Task: estimate the GGA-PBEsol result for Ir3Sn2S2 (R-3m).
Answer: density 11.72 g/cm³, mean distance to the nearest neighbour 2.448 Å, lattice constant a 5.685 Å, lattice constant c 13.34 Å and mean distance from the Ir site to its 2 nearest neighbours 2.311 Å

Task: estimate the r2SCAN meta-GGA result for RuIr2Zn (I-4m2).
Answer: density 16.55 g/cm³, energy above competing phases 128 meV/atom, cohesive energy 5.52 eV/atom and states at Fermi level 0.78 per eV per atom

Q: What does r2SCAN+U give for MnPdF6 (R-3)?
A: The density is 4.34 g/cm³ and the energy above competing phases is 42 meV/atom.

Q: What does r2SCAN+rVV10 give for NaWO3F (P21)?
A: The density is 5.98 g/cm³, the energy above competing phases is 2 meV/atom and the cohesive energy is 5.72 eV/atom.

Task: estimate the r2SCAN meta-GGA result for NaLi3(NO3)4 (R32).
Answer: density 2.35 g/cm³ and cohesive energy 3.96 eV/atom

Q: What does r2SCAN meta-GGA give for Fe4CoB2P (I4/mcm)?
A: The density is 7.35 g/cm³, the energy above competing phases is 59 meV/atom, the cohesive energy is 5.16 eV/atom and the states at Fermi level is 0.79 per eV per atom.

Task: estimate the r2SCAN+rVV10 result for Tl2(C3H6)(B12H12) (P3).
Answer: density 2.41 g/cm³, energy above competing phases 58 meV/atom and cohesive energy 4.32 eV/atom

Task: estimate the r2SCAN+D4 result for H2SiO (I-4).
Answer: density 1.58 g/cm³ and energy above competing phases 62 meV/atom

Q: What does DFT-LDA give for Nb2AlB3 (P6/mmm)?
A: The density is 6.42 g/cm³ and the states at Fermi level is 0.37 per eV per atom.

Q: What does r2SCAN+rVV10 give for Cs2CeAt6 (P63mc)?
A: The density is 6.30 g/cm³ and the energy above competing phases is 4 meV/atom.

Q: What does r2SCAN meta-GGA give for BaTeF8 (I-4)?
A: The density is 4.06 g/cm³, the energy above competing phases is 124 meV/atom and the cohesive energy is 3.79 eV/atom.

Task: estimate the GGA-PBE result for gray arsenic (R-3m).
Answer: density 5.47 g/cm³, energy above competing phases 0 meV/atom, cohesive energy 2.97 eV/atom and states at Fermi level 0.11 per eV per atom
In the lab, As (R-3m) shows a density of 5780 kg/m³, or 5.78 g/cm³ (rhombohedral) and a cohesive energy of 2.96 eV per atom (0 K).